DFT results

r2SCAN with HSE06 band edges run on orthorhombic magnesium metasilicate perovskite, substitutional lithium impurity at the magnesium site (Li_Mg), at the defect's most favorable μ limit (remark: further charges may be stable) finished: E_f(q = +1, EF = E_VBM) = 1.78 eV, E_f(q = 0, EF = E_VBM) = 1.36 eV, E_f(q = -1, EF = E_VBM) = 2.83 eV
r2SCAN run on tetragonal zinc diphosphide finished: vibrational free energy at 50 K = 49 meV atom⁻¹, vibrational free energy at 100 K = 47 meV atom⁻¹, vibrational free energy at 200 K = 35 meV atom⁻¹, vibrational free energy at 298 K = 13 meV atom⁻¹, vibrational free energy at 600 K = -91 meV atom⁻¹, vibrational free energy at 1000 K = -287 meV atom⁻¹
r2SCAN run on CuTa₄B (P4/mcc, No. 124) finished: hyperbolic bandwidth = 0.00 eV, ⟨ε2^inter⟩ (800–2500 nm) = 44
HSE06 run on W₂LaSbO₉ (C2/c, No. 15) finished: calculated direct band gap = 4.95 eV, calculated band gap with SOC = 4.86 eV
r2SCAN run on CuPt₃Ta (C2/c, No. 15) finished: main component Vzz of the EFG tensor at Ta = 11.0 ×10²¹ V/m², magnitude of the Ta quadrupole coupling constant = 842 MHz, position of the highest-frequency peak in the tantalum NQR spectrum = 173 MHz, main component Vzz of the EFG tensor at Cu = 2.91 ×10²¹ V/m², ηQ(Cu) = 0.62
r2SCAN+rVV10 run on CuY₄TeSe₂ (P2/m, No. 10) finished: ωp = 2.89 eV, rms band velocity at the Fermi level = 3.86 ×10⁵ m/s, ρ0 × λ = 24.4 ×10⁻¹⁶ Ω m², lowest Drude plasma frequency = 2.46 eV, largest principal value of ωp = 3.16 eV, resistivity–mean free path product along the best axis = 20.5 ×10⁻¹⁶ Ω m²
r2SCAN+U run on MnRb₃O₃ (P2₁/c, No. 14) finished: energy above the ground-state hull = 0.0 meV atom⁻¹, mass per unit volume = 4.19 g/cm3
HSE06 run on ordered PtTe₁.₅S₀.₅ (C2/m, No. 12) finished: calculated band gap with SOC = 0.00 eV
r2SCAN and r2SCAN+rVV10 run on Au₂SrGeSe₄ (I222, No. 23) (remark: signs depend on the cell's orientation) finished: electro-optical coefficient r41 = 5.42 pm/V, electro-optical coefficient r63 = 2.19 pm/V, electro-optical coefficient r52 = 2.03 pm/V
CHGNet 0.3.0+D3(BJ) (machine-learned potential) run on BeTe (F-43m), +1.6% biaxial strain in the (111) plane finished: cell volume per atom = 22.0 Å³/atom
r2SCAN run on film of IrSi on diamond(110) finished: interfacial energy = 4.67 J m-2
r2SCAN run on TiBaOF₄ (Pbcm, No. 57) finished: dominant Raman mode frequency = 509 cm-1, area percentage of the strongest Raman peak = 17, absolute Raman efficiency of the dominant peak = 62 ×10⁻⁹ per cm per sr, differential Raman cross section per unit volume summed over all lines = 360 ×10⁻⁹ per cm per sr, average electronic dielectric constant = 3.01
r2SCAN run on Zn₂Ge₃O₈ (C2/m, No. 12), evaluated at temperature T = 600 K finished: κL along a in a single 100 nm grain = 3.0 W/mK, single-grain lattice thermal conductivity κl (b axis, 100 nm grain) = 4.1 W/mK, intragrain lattice thermal conductivity along c for a grain size of 100 nm = 4.8 W/mK
r2SCAN run on AuNiMg₂ (P4/mmm, No. 123) finished: nickel 3d density of states at the Fermi energy per eV per nickel atom = 0.71, gold 5d density of states at the Fermi energy per eV per gold atom = 0.065
r2SCAN run on La5Ru3 (P-1) finished: ρλ product along the least favorable axis = 35.1 ×10⁻¹⁶ Ω m²
r2SCAN run on InSe₃ (P1, No. 1) finished: calculated Kane energy parameter of the lowest vertical band-to-band transition = 0.13 eV
r2SCAN run on isoferroplatinum (Pt₃Fe), (110)-oriented surface, outermost layer half a plane of FePt, subsurface 2 Pt finished: surface energy σ = 2.24 J m-2
PET-OMat-S (machine-learned potential) run on NaHgPS4 (I-4) finished: cell volume per atom = 27.9 Å³/atom
r2SCAN run on Nb₂TaO₆ (P4₂/mnm, No. 136) finished: cell volume per atom = 11.9 Å³/atom
r2SCAN with HSE06 band edges run on 4H-aluminium nitride, nitrogen monovacancy (V_N), at (0, 0, 0.31) on Wyckoff site 2a, growth optimized to form this defect finished: formation energy (EF = Eg/2) = 1.57 eV
HSE06+SOC run on Al₃BC (P6₃/mmc, No. 194) finished: intrinsic thermopower at 600 K with a scattering rate proportional to the density of states = -637 μV K⁻¹, intrinsic thermopower at 900 K with a scattering rate proportional to the density of states = -428 μV K⁻¹
r2SCAN run on TlPd₄Sb₂As (Imm2, No. 44) finished: absorptive part of the interband relative permittivity at 3 eV = 9.7, absorptive part of the interband relative permittivity at 5 eV = 6.9
r2SCAN run on ZnPdIr₂Mg₂Y₃ (Amm2, No. 38) finished: colour parameter L* = 79, CIELAB a* = 4, CIELAB b* = 0.00, CIELAB chroma C* = 4
r2SCAN run on GaZn₃Au₄ (I4/mmm, No. 139) finished: main component Vzz of the EFG tensor at Ga = 0.55 ×10²¹ V/m², ηQ(Ga) = 0.00, magnitude of the Ga quadrupole coupling constant = 2.27 MHz, position of the highest-frequency peak in the gallium NQR spectrum = 1.14 MHz